{"compound": "monoclinic Nb1 P12 Ru2", "space_group": "#15", "method": "DFT-r2SCAN", "stiffness coefficient c46 [GPa]": 15.8}
{"compound": "orthorhombic Ca1 Sn2 Sr1", "space_group": "#26", "method": "DFT-r2SCAN", "stiffness coefficient c11 [GPa]": 80.7, "stiffness coefficient c12 [GPa]": 21.5, "stiffness coefficient c13 [GPa]": 23.4, "stiffness coefficient c22 [GPa]": 64.1, "stiffness coefficient c23 [GPa]": 23.5, "stiffness coefficient c33 [GPa]": 59.6}
{"compound": "monoclinic Cs2Ca2P6O18·2H2O", "space_group": "#14", "method": "DFT-r2SCAN", "stiffness coefficient c46 [GPa]": -0.3}
{"compound": "monoclinic Ir1 S1 Sn1", "space_group": "#14", "method": "DFT-r2SCAN", "stiffness coefficient c11 [GPa]": 211, "stiffness coefficient c12 [GPa]": 79.3, "stiffness coefficient c13 [GPa]": 75.2, "stiffness coefficient c22 [GPa]": 273, "stiffness coefficient c23 [GPa]": 80.4, "stiffness coefficient c33 [GPa]": 227}
{"compound": "La2WN3", "space_group": "Immm", "method": "DFT-r2SCAN", "stiffness coefficient c11 [GPa]": 183, "stiffness coefficient c12 [GPa]": 75.8, "stiffness coefficient c13 [GPa]": 100, "stiffness coefficient c22 [GPa]": 407, "stiffness coefficient c23 [GPa]": 121, "stiffness coefficient c33 [GPa]": 321}
{"compound": "LaRhZn2", "space_group": "Cmcm", "method": "DFT-r2SCAN", "stiffness coefficient c11 [GPa]": 123, "stiffness coefficient c12 [GPa]": 52.1, "stiffness coefficient c13 [GPa]": 97.7, "stiffness coefficient c22 [GPa]": 112, "stiffness coefficient c23 [GPa]": 48.7, "stiffness coefficient c33 [GPa]": 89.5}
{"compound": "cubic Ni4 Ru1 Zr1", "space_group": "#216", "method": "DFT-r2SCAN", "stiffness coefficient c11 [GPa]": 319, "stiffness coefficient c12 [GPa]": 144, "stiffness coefficient c44 [GPa]": 107}
{"compound": "monoclinic Ba6 P3 Sb1", "space_group": "#11", "method": "r2SCAN+rVV10", "stiffness coefficient c44 [GPa]": 13.5, "stiffness coefficient c55 [GPa]": 9.8, "stiffness coefficient c66 [GPa]": 11.1, "stiffness coefficient c15 [GPa]": 1.0, "stiffness coefficient c25 [GPa]": -0.7, "stiffness coefficient c35 [GPa]": -4.8}